{"compound": "MgAl2Se4", "space_group": "Fd-3m", "method": "MACE-MPA-0 (machine-learned potential)", "cell volume V (Z = 8) [Å³]": 1262, "volume per atom [Å³]": 22.53}
{"compound": "BaTl6Bi", "space_group": "Fm-3m", "method": "r²SCAN+rVV10", "cell volume V (32 atoms) [Å³]": 992.0, "volume per atom [Å³]": 31.00}
{"compound": "TiSi3C4", "space_group": "R3m", "method": "DFT-PBEsol", "cell volume V (hexagonal axes) [Å³]": 263.0, "number of atoms in the cell": 24}
{"compound": "Hf3S4Te2", "space_group": "P3m1", "method": "DFT (LDA)", "cell volume V [Å³]": 205.7, "number of formula units Z": 1, "volume per atom [Å³]": 22.86}
{"compound": "TaVN2", "space_group": "P-6", "method": "r²SCAN+SOC", "cell volume V [Å³]": 125.3, "number of atoms in the cell": 12, "volume per atom [Å³]": 10.45}
{"compound": "CoNiIr3In2", "space_group": "Cm", "method": "DFT-r2SCAN", "cell volume V (Z = 2) [Å³]": 208.5}
{"compound": "LaZnAl", "space_group": "P4/nmm", "method": "DFT-PBEsol", "cell volume V [Å³]": 134.5, "number of formula units Z": 2}
{"compound": "Hf5S7Se3", "space_group": "Cm", "method": "r²SCAN+D3(BJ)", "cell volume V [Å³]": 698.7, "number of atoms in the cell": 30}
{"compound": "KAgSnF6", "space_group": "F-43m", "method": "PBE+D3(BJ)", "cell volume V (Z = 4) [Å³]": 694.7}
{"compound": "CuCdSb", "space_group": "F-43m", "method": "DFT-PBEsol", "cell volume V [Å³]": 244.6, "number of formula units Z": 4}
{"compound": "beta′-TiNi2Al", "method": "PET-OMAD-S (machine-learned potential)", "cell volume V [Å³]": 198.0, "number of formula units Z": 4}
{"compound": "Ga2Cr2VO8", "space_group": "C2/m", "method": "r²SCAN+U", "cell volume V (Z = 2) [Å³]": 286.3}
{"compound": "CdZnSSe", "space_group": "Pmm2", "method": "DFT-PBEsol", "cell volume V [Å³]": 93.91, "number of atoms in the cell": 4}
{"compound": "Au8SF6", "space_group": "R-3", "method": "DFT-r2SCAN", "cell volume V (hexagonal axes, 45 atoms) [Å³]": 730.5}
{"compound": "FeVF6", "space_group": "P21/c", "method": "r²SCAN+U", "cell volume V [Å³]": 201.6, "number of formula units Z": 2, "volume per atom [Å³]": 12.60}
{"compound": "LuYOsCu", "space_group": "F-43m", "method": "DFT-PBEsol", "cell volume V (16 atoms) [Å³]": 300.0}